Q: What does r²SCAN give for zinc orthogermanate (#62)?
A: The net spin moment is 0.00 μB per atom.